DFT (PBE) run on BaSr3Cl8 (space group Pm-3m) finished: electron band mass = 0.35 mₑ
r2SCAN+rVV10 run on I-copper tungsten selenide finished: electron band mass = 1.68 mₑ